formula; space group; method; result
bcc Cr; -; DFT (r2SCAN); "cell volume (2 atoms) 22.42 Å³; volume per atom 11.21 Å³"
Pb₃S₂Se; Immm; DFT (PBEsol); cell volume (Z = 2) 318.6 Å³